crystal & symmetry & case & functional & result & experiment \\
\hline
Hf & P6$_3$/mmc, #194 & - & r2SCAN meta-GGA & molar heat capacity at constant volume at 50 K 13.7 J/(mol K); molar heat capacity at constant volume at 100 K 21.2 J/(mol K); molar heat capacity at constant volume at 200 K 23.9 J/(mol K); molar heat capacity at constant volume at 298 K 24.5 J/(mol K); molar heat capacity at constant volume at 600 K 24.8 J/(mol K); molar heat capacity at constant volume at 1000 K 24.9 J/(mol K) & Hf (α, hcp, P63/mmc): heat capacity 26.1 J/(mol K) (298 to 373 K) \\
SnPd & P6$_3$/mmc, #194 & - & PBEsol+DMFT & coefficient of the T-linear term in the electronic heat capacity 2.746 mJ/(mol K²) & - \\
GaNi$_2$Co & P4/mmm, #123 & -3% uniaxial strain along [001], other dimensions held & PBEsol+DMFT & coefficient of the T-linear term in the electronic heat capacity 67.84 mJ/(mol K²) & - \\
Al$_3$AgAs$_2$Se$_2$ & P$\bar{4}$m2, #115 & - & r2SCAN meta-GGA & molar heat capacity at constant volume at 50 K 57.6 J/(mol K); molar heat capacity at constant volume at 100 K 109.6 J/(mol K); molar heat capacity at constant volume at 200 K 161.6 J/(mol K); molar heat capacity at constant volume at 298 K 180.0 J/(mol K); molar heat capacity at constant volume at 600 K 194.4 J/(mol K); molar heat capacity at constant volume at 1000 K 197.6 J/(mol K) & - \\
CrMnAgS$_4$ & Imma, #74 & - & r2SCAN meta-GGA & E_above_hull 0.0 meV per atom; E$_{coh}$ 3.83 eV atom⁻¹; total DOS at the Fermi energy 0.13 per eV per atom; bare Sommerfeld coefficient 2.17 mJ/(mol K²); ρ$_{calc}$ 4.37 g cm⁻³ & - \\
MoO$_2$ & Pa$\bar{3}$, #205 & - & PBEsol+DMFT & coefficient of the T-linear term in the electronic heat capacity 48.00 mJ/(mol K²) & - \\
RuNi$_2$Ti$_3$ & P4/mmm, #123 & - & r2SCAN meta-GGA & E_above_hull 58 meV per atom; E$_{coh}$ 5.43 eV atom⁻¹; total DOS at the Fermi energy 0.84 per eV per atom; bare Sommerfeld coefficient 11.82 mJ/(mol K²); ρ$_{calc}$ 7.29 g cm⁻³ & - \\
Zn$_8$Pd$_4$La & I4/mmm, #139 & - & r2SCAN meta-GGA & E_above_hull 67 meV per atom; E$_{coh}$ 2.93 eV atom⁻¹; total DOS at the Fermi energy 0.47 per eV per atom; bare Sommerfeld coefficient 14.4 mJ/(mol K²); ρ$_{calc}$ 8.61 g cm⁻³ & - \\
PuRbTeCl$_2$ & Cmcm, #63 & - & r²SCAN+rVV10 & E_above_hull 59 meV per atom; E$_{coh}$ 3.97 eV atom⁻¹; total DOS at the Fermi energy 0.08 per eV per atom; bare Sommerfeld coefficient 0.95 mJ/(mol K²); ρ$_{calc}$ 5.11 g cm⁻³; formation enthalpy with spin-orbit coupling -2.012 eV atom⁻¹ & - \\
La4SnSbO & Cmcm & - & r²SCAN+rVV10 & E_above_hull 41 meV per atom; E$_{coh}$ 5.36 eV atom⁻¹; total DOS at the Fermi energy 0.57 per eV per atom; bare Sommerfeld coefficient 9.31 mJ/(mol K²); ρ$_{calc}$ 6.61 g cm⁻³; formation enthalpy with spin-orbit coupling -1.648 eV atom⁻¹ & - \\
Zn$_8$Pt & I4/mmm, #139 & - & r2SCAN meta-GGA & E_above_hull 62 meV per atom; E$_{coh}$ 2.10 eV atom⁻¹; total DOS at the Fermi energy 0.22 per eV per atom; bare Sommerfeld coefficient 4.77 mJ/(mol K²); ρ$_{calc}$ 9.47 g cm⁻³; formation enthalpy with spin-orbit coupling -0.153 eV atom⁻¹ & - \\
PtNi$_3$Ca$_2$ & R$\bar{3}$m, #166 & - & r2SCAN meta-GGA & E_above_hull 10 meV per atom; E$_{coh}$ 4.38 eV atom⁻¹; total DOS at the Fermi energy 0.73 per eV per atom; bare Sommerfeld coefficient 10.32 mJ/(mol K²); ρ$_{calc}$ 7.84 g cm⁻³; formation enthalpy with spin-orbit coupling -0.408 eV atom⁻¹ & - \\
Al$_6$CuLa & P4/mmm, #123 & - & r2SCAN meta-GGA & E_above_hull 10 meV per atom; E$_{coh}$ 3.99 eV atom⁻¹; total DOS at the Fermi energy 0.25 per eV per atom; bare Sommerfeld coefficient 4.64 mJ/(mol K²); ρ$_{calc}$ 3.94 g cm⁻³ & - \\
Co$_6$Fe & R$\bar{3}$, #148 & - & r2SCAN meta-GGA & E_above_hull 17 meV per atom; E$_{coh}$ 4.76 eV atom⁻¹; total DOS at the Fermi energy 0.86 per eV per atom; bare Sommerfeld coefficient 14.21 mJ/(mol K²); ρ$_{calc}$ 8.75 g cm⁻³ & - \\
MgSe & P6$_3$/m, #176 & - & r²SCAN+rVV10 & vibrational entropy at 50 K 9.8 J/(mol K); vibrational entropy at 100 K 24.4 J/(mol K); vibrational entropy at 200 K 49.2 J/(mol K); vibrational entropy at 298 K 66.8 J/(mol K); vibrational entropy at 600 K 100.0 J/(mol K); vibrational entropy at 1000 K 125.2 J/(mol K) & MgSe (rock salt, Fm-3m): standard entropy 62.76 J/(mol K) (298 K) \\
Ti$_4$C$_2$SnPb & P2/m, #10 & - & PBEsol+DMFT & coefficient of the T-linear term in the electronic heat capacity 14.272 mJ/(mol K²) & - \\